r2SCAN gives IrSrLi$_2$F$_8$ [P$\bar{1}$] a magnetic moment per formula unit of 0.00 μB.
HSE06 predicts that In$_2$SiO$_5$ [Pnnm] has a total magnetic moment of 0.00 μB per formula unit.
r²SCAN+rVV10 predicts that InBiTe [P$\bar{3}$m1] has a total spin moment of 0.00 μB per formula unit.
r2SCAN gives TlCaF5 [P4/mmm] a magnetic moment per formula unit of 0.00 μB.
SCAN predicts that MnZrSr$_2$O$_6$ [Fm$\bar{3}$m] (remark: not the ground state) has a total magnetic moment per formula unit of 3.0 Bohr magnetons.
r2SCAN gives MoCr$_3$Co$_2$O$_8$ [R$\bar{3}$m] a total spin moment of 0.00 μB/formula unit.
r2SCAN predicts that Cu$_2$RhSc [P3] has a total spin moment of 0.00 μB/formula unit.
r²SCAN+rVV10 gives Mg3HgS4 [P-43m] a magnetic moment of 0.00 μB per formula unit.
r2SCAN gives TiSi [I41/amd] a total spin moment per formula unit of 0.00 μB.
r2SCAN gives Fe3Al2Ge [P63/mmc] a net magnetic moment of 0.00 μB per formula unit.
HSE06+D3 gives C$_6$H$_{14}$Cl$_4$CoAs$_2$ [P2$_1$/c] (remark: another spin order may be lower) a net moment of 3.00 μB/formula unit.
r²SCAN+rVV10 predicts that Co2GaTaS6 [I41/amd] has a net moment per formula unit of 1.41 μB.
r2SCAN gives LaNiRhGa2 [P4/nmm] a total magnetic moment of 0.00 μB per formula unit.
r²SCAN+U predicts that YMnF7 [P21/c] has a total spin moment of 0.00 μB/formula unit.
r2SCAN predicts that beta-cryolite (AlNa$_3$F$_6$) [Immm] has a net magnetic moment of 0.00 μB/formula unit.
r2SCAN gives Al$_6$Co$_5$ [P$\bar{3}$m1] a magnetic moment per formula unit of 0.00 μB.
r2SCAN gives GaSrBO$_4$ [I$\bar{4}$] a total magnetic moment of 0.00 μB per formula unit.
r²SCAN+rVV10 predicts that Mn$_2$Ge [P6$_3$/mmc] (remark: other calculations of this phase find no net moment) has a net moment of 6.34 μB/formula unit.
r2SCAN predicts that AlSc$_{12}$Se$_{16}$ [P2/m] has a total magnetic moment of 0.00 μB per formula unit.
PBEsol predicts that Al$_2$Co$_3$Mn$_3$N$_2$ [Pmmm] (remark: another spin order may be lower) has a total magnetic moment of 1.5 μB/formula unit.
GAM predicts that PdCo2B [Cmcm] (remark: another spin order may be lower) has a total spin moment of 2.92 μB/formula unit.
r2SCAN gives IrAcSe$_3$ [Pnma] a net magnetic moment of 0.00 μB per formula unit.
HSE06 predicts that BiLiCs$_2$O$_3$ [P2$_1$/m] has a magnetic moment of 0.00 μB/formula unit.
r2SCAN predicts that Co$_3$F$_8$ [Cmmm] has a magnetic moment of 0.00 μB/formula unit.
r2SCAN gives LaSeS [C2/m] a net magnetic moment of 0.00 μB/formula unit.
r²SCAN+U gives Al$_2$Co$_4$O$_9$ [P$\bar{3}$c1] a magnetic moment of 0.00 μB/formula unit.
r2SCAN predicts that L12 Al$_3$Y has a total magnetic moment per formula unit of 0.00 Bohr magnetons.
HSE12s predicts that CrRh2Te4 [C2/m] (remark: other calculations of this phase find no net moment) has a magnetic moment per formula unit of 4.10 μB.
r2SCAN predicts that ScZr2Tc [Fm-3m] (remark: the magnetic order is undecided) has a net magnetic moment of 0.23 μB per formula unit.
r2SCAN gives InTl$_6$Pm [P4/mmm] (remark: 4f moments left out) a magnetic moment per formula unit of 0.00 μB.
r2SCAN predicts that Fe$_3$NiSr$_4$O$_{12}$ [Im$\bar{3}$m] has a magnetic moment of 12.0 μB per formula unit.
r2SCAN gives WV$_{12}$Ta$_6$TiS$_{38}$ [P3] (remark: the magnetic order is undecided) a total magnetic moment of 18.39 μB per formula unit.